Calculated properties

TiZnGa [P-6m2] / TM / density of electronic states g(E) within roughly 0.2 eV on either side of the Fermi level: 0.423 states/eV per atom / average band velocity magnitude at E_F: 3.551 10⁵ m/s
SrYAu2Ga2 [No. 164] / rSCAN / density of electronic states g(E) within roughly 0.2 eV on either side of the Fermi level: 0.475 states/eV per atom
Ga3AsSb2 [No. 156], under an applied pressure of 6 GPa / r2SCAN+SOC / density of electronic states g(E) within roughly 0.2 eV on either side of the Fermi level: 0.012 states/eV per atom
Sn2Si2CGe3 [Amm2], at 4 GPa / SCAN / density of electronic states g(E) within roughly 0.2 eV on either side of the Fermi level: 0.113 states/eV per atom
Y2Sc2BiTe3 [No. 65] / DFT (LDA) / density of electronic states g(E) within roughly 0.2 eV on either side of the Fermi level: 0.631 states/eV per atom
(11-20)-oriented Y4InSnC2 surface [No. 187], 3.6 Å thin film / DFT (PBEsol) / density of electronic states g(E) within roughly 0.2 eV on either side of the Fermi level: 0.456 states/eV per atom
Sr2HfZrP4 [No. 10] / PBEsol+U / density of electronic states g(E) within roughly 0.2 eV on either side of the Fermi level: 0.151 states/eV per atom
TaHfWMo [No. 216] / DFT (r2SCAN) / density of electronic states g(E) within roughly 0.2 eV on either side of the Fermi level: 1.122 states/eV per atom / average band velocity magnitude at E_F: 5.667 10⁵ m/s / intraband plasma frequency ω_p (isotropic average): 8.068 eV / orientation-averaged ρλ product: 5.095 10⁻¹⁶ Ω m²
Mn5Pt [Pmmm], on the lattice of Mn5Co / TASK / density of electronic states g(E) within roughly 0.2 eV on either side of the Fermi level: 0.817 states/eV per atom
Cu3In2 [P-3m1] / r2SCAN+SOC / density of electronic states g(E) within roughly 0.2 eV on either side of the Fermi level: 0.231 states/eV per atom
CaPdAgPb2 [No. 119] / LAK / density of electronic states g(E) within roughly 0.2 eV on either side of the Fermi level: 0.532 states/eV per atom
(101)-oriented VCu2 surface [No. 139], 9.8 Å thin film / DFT (PBEsol) / density of electronic states g(E) within roughly 0.2 eV on either side of the Fermi level: 0.957 states/eV per atom